First-principles data

PBEsol+SOC predicts that AuC₂GaV₄ (P6̄m2, #187) has an electron–phonon coupling constant λ of 0.21, a Σλ_ν/λ for the three lowest phonon branches (ν = 1–3) of 16 %, a superconducting critical temperature T_c of 0.00 K, a superconducting critical temperature T_c (anisotropic calculation) of 0.00 K, a Sommerfeld constant γ including the electron-phonon factor (1 + λ) of 10 mJ/(K² mol of formula units) and a sum of the spin-up and spin-down DOS at the Fermi energy of 0.44 per eV per atom.
PBEsol+SOC predicts that TiW₃ (P4/mmm, #123) has an electron–phonon coupling constant λ of 0.41, a Σλ_ν/λ for the three lowest phonon branches (ν = 1–3) of 34 %, a superconducting critical temperature T_c of 0.41 K, a superconducting critical temperature T_c (anisotropic calculation) of 0.49 K, a critical temperature T_c estimated with McMillan's equation of 0.48 K and an Allen–Dynes T_c of 0.49 K.
DFT-r2SCAN predicts that N₄OTi₈ (P4̄m2, #115) has an electron–phonon coupling constant λ of 0.68, a Σλ_ν/λ for the three lowest phonon branches (ν = 1–3) of 35 %, a superconducting critical temperature T_c of 5.8 K, a superconducting critical temperature T_c (anisotropic calculation) of 6.1 K, a critical temperature T_c estimated with McMillan's equation of 6.7 K and an Allen–Dynes T_c of 7.0 K.